First-principles data

MACE-MPA-0 (machine-learned potential) predicts that Pd8Te (#139) has a volume of the conventional unit cell of 287.6 Å³ and a number of atoms in the cell of 18.
r²SCAN predicts that MgB4 (Pnma) has a volume of the conventional unit cell (Z = 4) of 177.6 Å³ and a volume per atom of 8.880 Å³.
GGA-PBEsol predicts that NiB4 (#166) has a volume of the conventional unit cell (hexagonal axes, Z = 3) of 108.0 Å³.
r2SCAN+rVV10 predicts that La4Rh3Bi8 (#115) has a volume of the conventional unit cell of 423.0 Å³ and a number of atoms in the cell of 15.
GGA-PBEsol predicts that CaSO4 (F-43m) has a volume of the conventional unit cell (24 atoms) of 607.5 Å³ and a volume per atom of 25.31 Å³.
GGA-PBEsol predicts that PtPbPO6 (P312) has a volume of the conventional unit cell (9 atoms) of 112.1 Å³ and a volume per atom of 12.46 Å³.
PET-OMAD-S (machine-learned potential) predicts that NbMo4CuAl2 (#6) has a volume of the conventional unit cell (Z = 1) of 119.8 Å³.
GAM gives Au4AgGa (#65) a volume of the conventional unit cell of 220.9 Å³, a number of formula units Z of 2 and a volume per atom of 18.41 Å³.
r²SCAN predicts that Pb4GeTe5 (#160) has a volume of the conventional unit cell (hexagonal axes, Z = 3) of 1003 Å³.
r²SCAN predicts that DyErNi3P3O (#129) has a volume of the conventional unit cell of 252.9 Å³ and a number of formula units Z of 2.
HSE predicts that CsNa7S20 (#6) has a volume of the conventional unit cell (28 atoms) of 712.3 Å³.
r²SCAN predicts that YTa2C3 (P-3m1) has a volume of the conventional unit cell (Z = 1) of 74.46 Å³.